Calculated properties

| Formula | Symmetry | Functional | Remark | Result |
|---|---|---|---|---|
| La5Si3O13 | P63/m | r²SCAN | - | largest atomic moment 0.17 μB; magnetisation 0.00 T; lead of parallel spins over the best other order -2 meV per magnetic atom |
| Fe₂GeO₅ | P2₁/c, monoclinic | r²SCAN | - | largest atomic moment 3.78 μB; magnetisation 0.00 T; lead of parallel spins over the best other order -223.9 meV per magnetic atom |
| Mn2TiTe4 | C2/m | r²SCAN | - | largest atomic moment 4.29 μB; magnetisation 0.64 T; size of the spin polarisation at Fermi level 98 %; lead of parallel spins over the best other order 7 meV per magnetic atom |
| MnSc₄Zr₃N₈ | R-3m, rhombohedral | r²SCAN | - | largest atomic moment 4.08 μB; magnetisation 0.00 T; size of the spin polarisation at Fermi level 0.00 %; lead of parallel spins over the best other order -11 meV per magnetic atom |
| LiMgSc₃V₂N₆ | R3m, rhombohedral | r²SCAN | - | largest atomic moment 1.39 μB; magnetisation 0.01 T; size of the spin polarisation at Fermi level 43 %; lead of parallel spins over the best other order -97 meV per magnetic atom |
| LaCmAu₂ | P6₃/mmc, hexagonal | r²SCAN | the magnetic order is undecided | largest atomic moment 6.90 μB; magnetisation 0.00 T; size of the spin polarisation at Fermi level 0.00 %; lead of parallel spins over the best other order -3 meV per magnetic atom |
| Sm6Co2Ga | Immm | r²SCAN | 4f moments left out | largest atomic moment 1.07 μB; magnetisation 0.00 T; size of the spin polarisation at Fermi level 0.00 %; lead of parallel spins over the best other order -24 meV per magnetic atom |
| CoNiB₂ | Amm2, orthorhombic | r²SCAN | - | largest atomic moment 0.65 μB; magnetisation 0.00 T; size of the spin polarisation at Fermi level 0.00 %; lead of parallel spins over the best other order -22 meV per magnetic atom |